Calculated properties

DFT-HSE06 gives rhombohedral Ba$_{2}$LaNbO$_{6}$ (R-3, No. 148) a computed minimum direct band gap of 4.71 eV and a computed E$_{g}$^SOC of 4.68 eV.
r2SCAN+U+rVV10 gives Rb2TlMoBr6 (Pmmn) a computed minimum direct band gap of 3.06 eV and a computed E$_{g}$^SOC of 2.85 eV.